First-principles data

InAsS4 [I-4], Zn substituting for In, 1 in 5 by PBEsol (remark: doubtful: the moment doesn't fit the electron count, so bands are partly filled on this k-mesh) → net spin magnetization integrated over the cell 0.533 μB, maximum local spin moment 0.040 μB
AgCoS2 [R-3m] by r2SCAN+rVV10 → ρ 5.66 g cm⁻³, cohesive energy Ec 3.99 eV per atom
CaFeSi [Cmme] by r2SCAN+rVV10 → avg. Bader charge (Ca) 1.32 e, avg. Bader charge (Fe) -0.05 e, avg. Bader charge (Si) -1.28 e
trigonal Ge2Y2S5 [P-3m1, #164] by LDA → atomic volume 21.5 Å³ per atom